{"formula": "NiCu2Sn4", "sg": "C2/m, no. 12", "case": "ε_[001] = +2%, uniaxial", "xc": "OFR2", "average DOS within approximately ±0.2 eV of the Fermi level [states/eV per atom]": 0.366}
{"formula": "K3AcNp2S6", "sg": "C2/m, no. 12", "xc": "r2SCAN+rVV10", "energy above hull (E_hull) [meV/atom]": 6, "cohesive energy per atom [eV per atom]": 4.93, "mass density [g/cm3]": 4.95, "ΔE_f with SOC [eV per atom]": -1.955}